DFT results

ordered ZnInAsSe0.5S0.5 [Pm] was studied in DFT-HSE06, where its energy at which optical absorption first reaches 10 per micrometre equals 2.724 eV, its spectral reflectance at 589 nm equals 25.84 %, its n at 589 nm equals 3.056, its extinction coefficient κ (λ = 589 nm) equals 0.182, its n at 193 nm equals 1.925 and its extinction coefficient κ (λ = 193 nm) equals 2.347.
SnSi2N4 [Fd-3m] was studied in DFT-HSE06, where its calculated electronic band gap equals 3.97 eV.
Within DFT-r2SCAN, Ca10(AsO4)6S [P-3] is found to have an E(VB) − E(VB−1) of 0.00 eV.
Ge covered by La0.6Al0.4O1.5 was studied in r2SCAN with hybrid band edges (remark: a learned potential made the glass; this method failed its lab check), where its conduction band offset (CBO, La0.6Al0.4O1.5 relative to Ge) equals 3.033 eV and its valence band offset (VBO, hole barrier) equals 2.317 eV.
intermetallic CaLaPrZn [I4/mmm] was studied in DFT-PBEsol, where its lattice parameter along the a axis equals 5.371 Å, its cell parameter along the c axis equals 17.22 Å, its theoretical density equals 5.151 g/cm³ and its average distance from each atom to its closest neighbor equals 3.245 Å.
Within r2SCAN+U+rVV10, Cs2FeCl5 [P21/c] is found to have a cell volume per atom of 33.6 Å^3/atom.
Within DFT-r2SCAN, a dilute Cu impurity in antiperovskite Sc3SnC (remark: it replaces Sn; with a chemical potential of -2.75 eV for the replaced atom) is found to have an enthalpy of solution from the pure element of -0.79 eV.
Within SevenNet-l3i5 (machine-learned potential), Sr2In2O2Te3 [C2/m] is found to have a cell volume per atom of 27.1 Å^3/atom.
Within DFT-HSE06, Gd10C4Cl17 [P-1] is found to have a calculated electronic band gap of 1.40 eV.
A 2D form of MoReS3Te [Pm] (5 layers) was studied in DFT (LDA) (remark: doubtful: the cells may differ in a second way, such as a distortion that only some of them made, so their differences needn't come from the stated change), where its near-Fermi-level density of states (DOS, window half-width ≈ 0.2 eV) equals 0.634 states/eV per atom.
Within HSE06 + SOC, electron transport in tin(IV) oxide [Pbcn] is found to have a thermoelectric power (TEP) at 600 K with doping of 1e+18 per cubic centimetre of -394 μV K⁻¹, a thermoelectric power (TEP) at 600 K with doping of 1e+19 per cubic centimetre of -204 μV K⁻¹ and a thermoelectric power (TEP) at 600 K with doping of 1e+20 per cubic centimetre of -66 μV K⁻¹.
Within r2SCAN+rVV10, plutonyl(VI) sulfate [C2/m] (remark: the magnetic order is undecided) is found to have a magnetization M of 0.25 μB/atom.
Within DFT-PBEsol, Mg3ZnS2Se2 [R3m] is found to have a static εr of 7.8.
Within DFT-r2SCAN, the Nb2CN(10-10) surface [P63/mmc] is found to have a workfunction of 3.48 eV.
Within DFT (LDA), ordered Mg0.5Hg0.5Te [Pmn21] is found to have a formation energy of -0.47 eV per atom.
Within r2SCAN+rVV10, GeTa2O6 [C2/c] is found to have a calculated electronic band gap of 2.77 eV.